DFT results

trigonal Na3MoCl6 (sodium hexachloromolybdate(III)) (space group No. 163); r²SCAN+U (remark: the magnetic order is undecided); net magnetic moment: 3.0 μB per formula unit
trigonal Mn5PbS6 (space group No. 156); DFT (LDA) (remark: another spin order may be lower); net magnetic moment: 23.77 μB per formula unit